First-principles data

crystal, space group, method, real part of the dielectric function at 633 nm, absorptive part ε2 of the complex permittivity for 633 nm light
Ge2LaMnNi, "I-4m2, no. 119", r2SCAN meta-GGA, 5.9, 17
Ta2PdSe4S2, C2/m, r2SCAN+rVV10, 11, 7.5
Al7Si5U4, "I4/mmm, no. 139", r2SCAN meta-GGA, -3.8, 23
Sc2Rh2Zn15, R-3m, r2SCAN meta-GGA, -8.7, 16
Eu2PtSi3, "P6/mmm, no. 191", r2SCAN meta-GGA, 6.0, 11
AgGeSc, "Pnma, no. 62", r2SCAN meta-GGA, 5.6, 28
Zr2Se, P63/mmc, r2SCAN meta-GGA, 10, 21
CCrGaMo, "P-6m2, no. 187", r2SCAN meta-GGA, 4.6, 19
BaPtBiAs, Cmcm, r2SCAN+rVV10, 0.64, 10
NiPdSi2Sr, "I-4m2, no. 119", r2SCAN meta-GGA, -2.6, 7.8
Ga5Mg, "C2/m, no. 12", r2SCAN meta-GGA, -44, 27
A15 Nb3Ge, Pm-3n, r2SCAN meta-GGA, 1.4, 26
HfIn4Pd5, "P4/mmm, no. 123", r2SCAN meta-GGA, -7.9, 11
Al4Ba2Ge3In, "P-4m2, no. 115", r2SCAN meta-GGA, 3.3, 22
HfScZr, "I4mm, no. 107", r2SCAN meta-GGA, -2.9, 15
K2PtNpO6, I4/mmm, r2SCAN meta-GGA, 5.4, 5.3